Computed values

| Crystal | Space group | System | experiment | Method | Result |
|---|---|---|---|---|---|
| Sn4AgSe8 | R-3m, #166 | - | - | r2SCAN+rVV10 | energy above the convex hull 2 meV per atom; atomisation energy per atom 3.39 eV atom⁻¹; electronic DOS g(E_F) 0.15 per eV per atom; γ_bare 4.7 mJ/(mol K²); ρ_calc 5.98 g/cm³; spin-orbit-corrected formation energy per atom -0.409 eV atom⁻¹ |
| AgNiPt4 | P4/mmm, #123 | - | - | PBEsol+DMFT | electronic heat capacity coefficient 26.442 mJ/(mol K²) |
| TaCe6O12 | R-3, #148 | - | - | r2SCAN+U | electronic DOS g(E_F) 0.94 per eV per atom; γ_bare 42.0 mJ/(mol K²); ρ_calc 6.95 g/cm³; DOS at the Fermi level (SOC included) 0.94 per eV per atom |
| Cu2SiTe3 | Cc, #9 | - | - | r2SCAN+rVV10 | vib. entropy (50 K) 35.4 J/(mol K); vib. entropy (100 K) 90.0 J/(mol K); vib. entropy (200 K) 172.2 J/(mol K); vib. entropy (298 K) 227.4 J/(mol K); vib. entropy (600 K) 328.8 J/(mol K); vib. entropy (1000 K) 404.4 J/(mol K) |
| V3Ca2O8 | P6_3, #173 | - | - | r2SCAN+U | C_v(50 K) 29 J/(mol K); C_v(100 K) 91 J/(mol K); C_v(200 K) 192 J/(mol K); C_v(298 K) 246 J/(mol K); C_v(600 K) 300 J/(mol K); C_v(1000 K) 315 J/(mol K) |
| RuNbTa2 | P4/mmm, #123 | - | - | r²SCAN | energy above the convex hull 0.0 meV per atom; atomisation energy per atom 7.47 eV atom⁻¹; electronic DOS g(E_F) 0.44 per eV per atom; γ_bare 4.12 mJ/(mol K²); ρ_calc 13.87 g/cm³; spin-orbit-corrected formation energy per atom -0.320 eV atom⁻¹ |
| Sn4AuSr | Cmcm, #63 | - | - | r²SCAN | energy above the convex hull 103 meV per atom; atomisation energy per atom 3.35 eV atom⁻¹; electronic DOS g(E_F) 0.41 per eV per atom; γ_bare 5.82 mJ/(mol K²); ρ_calc 7.59 g/cm³; spin-orbit-corrected formation energy per atom -0.310 eV atom⁻¹ |
| CoYSi (100) | P4/nmm, #129 | 3.9 Å film | - | PBEsol+DMFT | electronic heat capacity coefficient 6.111 mJ/(mol K²) |
| Ir2PrGe2 | P4/nmm, #129 | - | - | r²SCAN | C_v(50 K) 45.0 J/(mol K); C_v(100 K) 86.5 J/(mol K); C_v(200 K) 112.5 J/(mol K); C_v(298 K) 119.0 J/(mol K); C_v(600 K) 123.0 J/(mol K); C_v(1000 K) 124.0 J/(mol K) |
| Cr2(PO4)3 | P21/c | - | - | r2SCAN+U | energy above the convex hull 77 meV per atom; electronic DOS g(E_F) 0.25 per eV per atom; γ_bare 10.2 mJ/(mol K²); ρ_calc 3.24 g/cm³ |
| LaInGe2 | P4/mmm | - | - | r²SCAN | energy above the convex hull 107 meV per atom; atomisation energy per atom 4.00 eV atom⁻¹; electronic DOS g(E_F) 0.44 per eV per atom; γ_bare 4.20 mJ/(mol K²); ρ_calc 7.04 g/cm³ |
| Mg11Ni4Sn9 | Cmmm | - | - | r²SCAN | energy above the convex hull 103 meV per atom; atomisation energy per atom 2.93 eV atom⁻¹; electronic DOS g(E_F) 0.38 per eV per atom; γ_bare 21.6 mJ/(mol K²); ρ_calc 5.35 g/cm³; spin-orbit-corrected formation energy per atom -0.148 eV atom⁻¹ |
| Pb2Ir3Co3Ca4 | R-3m, #166 | +3% biaxial strain in the (0001) plane, other dimensions held | - | PBEsol+DMFT | electronic heat capacity coefficient 371.6 mJ/(mol K²) |
| CuPt6Ni | C2/m, #12 | - | - | r²SCAN | energy above the convex hull 43 meV per atom; atomisation energy per atom 5.41 eV atom⁻¹; electronic DOS g(E_F) 1.08 per eV per atom; γ_bare 20.40 mJ/(mol K²); ρ_calc 18.61 g/cm³; spin-orbit-corrected formation energy per atom -0.074 eV atom⁻¹ |
| BeSiAsP | Cc | - | - | r²SCAN | average atomic volume at 300 K 17.93 A^3/atom; density ρ at T = 300 K 3.31 g/cm³; static bulk modulus 92 GPa; inverse compressibility at 0 K 90 GPa; inverse compressibility at 300 K 89 GPa; Cp at 300 K 78.8 J/(mol K) |
| Ga2NiLa | Cmmm, #65 | - | - | r²SCAN | energy above the convex hull 0.0 meV per atom; atomisation energy per atom 4.24 eV atom⁻¹; electronic DOS g(E_F) 0.64 per eV per atom; γ_bare 6.04 mJ/(mol K²); ρ_calc 7.09 g/cm³ |
| ordered Rb0.25Na0.75Li3SiO4 | I4/m, #87 | - | - | r2SCAN, quasi-harmonic to first order, at constant pressure, with the electrons' part, if any | constant-pressure heat capacity C_p at 300 K computed with the r2SCAN functional 162.0 J/(mol K) |
| SnRh3 | Pm-3m, #221 | - | - | PBEsol+DMFT | electronic heat capacity coefficient 10.344 mJ/(mol K²) |
| ZnPt3Sr2 | P6_3/mmc, #194 | - | - | r²SCAN | energy above the convex hull 36 meV per atom; atomisation energy per atom 4.53 eV atom⁻¹; electronic DOS g(E_F) 0.45 per eV per atom; γ_bare 6.36 mJ/(mol K²); ρ_calc 11.44 g/cm³; spin-orbit-corrected formation energy per atom -0.808 eV atom⁻¹ |
| AlGaCu2Sr | P4/nmm, #129 | - | - | r²SCAN | energy above the convex hull 118 meV per atom; atomisation energy per atom 3.45 eV atom⁻¹; electronic DOS g(E_F) 0.47 per eV per atom; γ_bare 5.50 mJ/(mol K²); ρ_calc 5.43 g/cm³ |
| RuLu | Pm-3m, #221 | - | - | GGA-PBEsol | directionally averaged linear coefficient of thermal expansion (CTE) at 300 K 9.106 ppm/K; Grüneisen coefficient at a temperature of 300 K 1.661; Cp (300 K) 50.32 J/(mol K); 298.15 K entropy 79.98 J/(mol K) |
| Al8Pd3Y3 | Immm, #71 | - | - | r²SCAN | energy above the convex hull 52 meV per atom; atomisation energy per atom 4.55 eV atom⁻¹; electronic DOS g(E_F) 0.35 per eV per atom; γ_bare 11.5 mJ/(mol K²); ρ_calc 5.11 g/cm³ |
| Sr5Ge3 | I4/mcm, #140 | - | - | r²SCAN | energy above the convex hull 7 meV per atom; atomisation energy per atom 3.24 eV atom⁻¹; electronic DOS g(E_F) 0.25 per eV per atom; γ_bare 4.72 mJ/(mol K²); ρ_calc 4.14 g/cm³ |
| Cu4NiY5 | P4/mmm, #123 | - | - | r²SCAN | energy above the convex hull 36 meV per atom; atomisation energy per atom 4.32 eV atom⁻¹; electronic DOS g(E_F) 0.63 per eV per atom; γ_bare 14.7 mJ/(mol K²); ρ_calc 6.16 g/cm³ |
| Mg2Ag5Ga4 | P-1 | - | - | r²SCAN | energy above the convex hull 40 meV per atom; atomisation energy per atom 2.70 eV atom⁻¹; electronic DOS g(E_F) 0.25 per eV per atom; γ_bare 6.5 mJ/(mol K²); ρ_calc 7.36 g/cm³ |
| Ta2Ni3Rh3 | Pmmm | - | - | r²SCAN | energy above the convex hull 5 meV per atom; atomisation energy per atom 6.27 eV atom⁻¹; electronic DOS g(E_F) 0.51 per eV per atom; γ_bare 9.52 mJ/(mol K²); ρ_calc 13.22 g/cm³; spin-orbit-corrected formation energy per atom -0.500 eV atom⁻¹ |
| δ′-Ti2N | - | +2% biaxial strain in the (001) plane | - | PBEsol+DMFT | electronic heat capacity coefficient 4.380 mJ/(mol K²) |
| Rh4Ca4Si3 | C2/c, #15 | - | - | r²SCAN | energy above the convex hull 0.0 meV per atom; atomisation energy per atom 4.86 eV atom⁻¹; electronic DOS g(E_F) 0.49 per eV per atom; γ_bare 12.6 mJ/(mol K²); ρ_calc 5.17 g/cm³ |
| NbB | Pnma, #62 | - | NbB (Cmcm): Sommerfeld coefficient = 1.55 mJ/(mol K²) | PBEsol+DMFT | electronic heat capacity coefficient 1.100 mJ/(mol K²) |
| WTiGe2Si2 | F222, #22 | - | - | PBEsol+DMFT | electronic heat capacity coefficient 4.632 mJ/(mol K²) |
| CoFe4V | P4/mmm, #123 | - | - | r²SCAN | energy above the convex hull 20 meV per atom; atomisation energy per atom 4.81 eV atom⁻¹; electronic DOS g(E_F) 0.50 per eV per atom; γ_bare 7.08 mJ/(mol K²); ρ_calc 7.78 g/cm³ |
| Al2Ga4Sr3 | C2/m, #12 | - | - | r²SCAN | energy above the convex hull 39 meV per atom; atomisation energy per atom 3.13 eV atom⁻¹; electronic DOS g(E_F) 0.36 per eV per atom; γ_bare 7.74 mJ/(mol K²); ρ_calc 4.41 g/cm³ |